First-principles data

| formula | space group | method | E_form [eV atom⁻¹] | lab value |
|---|---|---|---|---|
| PbZnSeTe | P2/m | r²SCAN | -0.42 | - |
| V4Ge3Sn | R3m | PET-OMat-S (machine-learned potential) | 0.07 | - |
| Cs2SO4 (cesium sulfate) | Pnma | r2SCAN+D4 | -2.07 | formation enthalpy -339.38 kcal/mol (298 K) |
| LiLa4Cd3 | I4/mmm | r²SCAN | -0.28 | - |
| Ir2Ga2Al | Immm | r²SCAN | -0.59 | - |
| Rb3Au4In | R3m | r²SCAN | -0.28 | - |
| Pd2CuIn | P4/mmm | MACE-MPA-0 (machine-learned potential) | -0.40 | - |
| ZrWSe2Te2 | P2/m | optB86b-vdW | -0.57 | - |
| AuCu3-type GdSn3 | - | r²SCAN | -0.42 | formation enthalpy -49.65 kcal/mol (AuCu3 type) |
| NbMoO4 | I41md | r2SCANh | -2.47 | - |
| MoPdNi4 | F-43m | HSE06 | 0.12 | - |
| SrTiF6 (strontium hexafluorotitanate) | Fm-3m | GGA-PBEsol | -3.64 | - |
| antifluorite Na2S | Fm-3m | HSEsol | -1.18 | formation enthalpy -372 kJ/mol (cubic, 298 K) |
| MoAlB4 | P6/mmm | RPA@r2SCAN | -0.17 | - |
| Tl2MgSnSe4 | I-42m | r2SCAN+rVV10 | -0.73 | - |
| Ta2NbVN4 | Pmm2 | PET-OMat-S (machine-learned potential) | -1.16 | - |